{"formula": "CsCuC₂", "sg": "P4/mmm", "xc": "DFT-LDA", "volume of the unit cell (Z = 1) [Å³]": 102.7}
{"formula": "Ag3W", "sg": "Fm-3m", "xc": "revPBE", "unit cell volume (16 atoms) [Å³]": 278.0, "volume per atom [Å³]": 17.37}
{"formula": "SrPbZr2O6", "sg": "I-42m", "xc": "MACE-MPA-0 (machine-learned potential)", "unit cell volume [Å³]": 290.6, "number of atoms in the cell": 20}
{"formula": "GaB₄N₃As₂", "sg": "Cm", "xc": "rev-vdW-DF2", "conventional cell volume (20 atoms) [Å³]": 269.7}
{"formula": "LaRuSn", "sg": "P4/nmm", "xc": "PET-MAD-S 1.6 (machine-learned potential)", "volume of the conventional unit cell [Å³]": 150.9, "number of atoms in the cell": 6}
{"formula": "Sc₄Mg₃Ag₃", "sg": "R-3m", "xc": "r2SCAN meta-GGA", "volume of the unit cell (hexagonal axes) [Å³]": 620.4, "number of atoms in the cell": 30, "volume per atom [Å³]": 20.68}
{"formula": "TaW₃Si₈", "sg": "C2/m", "xc": "DFT (PBE)", "volume of the unit cell [Å³]": 334.4, "number of atoms in the cell": 24, "volume per atom [Å³]": 13.93}
{"formula": "Cs₂Rb₂Ag₃AuS₂Se₂", "sg": "P1", "xc": "r2SCAN meta-GGA", "conventional cell volume (Z = 1) [Å³]": 446.1}
{"formula": "LiMnMoO₄F", "sg": "Cc", "xc": "r2SCAN meta-GGA", "cell volume [Å³]": 436.8, "number of atoms in the cell": 32, "volume per atom [Å³]": 13.65}
{"formula": "Hf₂Ta₃VC₄", "sg": "C2", "xc": "DFT (PBEsol)", "remark": "doubtful: it relaxed to a cell whose proportions differ from the given one's by over 8%", "unit cell volume (Z = 2) [Å³]": 261.8}
{"formula": "KMgBiI₆", "sg": "P312", "xc": "r2SCAN+rVV10", "unit cell volume [Å³]": 382.5, "number of formula units Z": 1}
{"formula": "LuRhF₆", "sg": "R-3", "xc": "DFT (PBEsol)", "remark": "doubtful: two programs disagree under PBEsol", "unit-cell volume (hexagonal axes) [Å³]": 359.1, "number of atoms in the cell": 24}
{"formula": "Zn₅SeTe₄", "sg": "Imm2", "xc": "SCAN+rVV10", "cell volume [Å³]": 534.4, "number of formula units Z": 2}
{"formula": "GeSi₂", "sg": "P3m1", "xc": "DFT (PBEsol)", "unit cell volume [Å³]": 124.9, "number of atoms in the cell": 6}
{"formula": "quartz-type GeO₂", "xc": "rigid-ion Morse (force field)", "unit cell volume [Å³]": 149.6, "number of formula units Z": 3}
{"formula": "Sr₂IrPb₆", "sg": "Fm-3m", "xc": "r2SCAN meta-GGA", "unit cell volume (36 atoms) [Å³]": 1099, "volume per atom [Å³]": 30.52}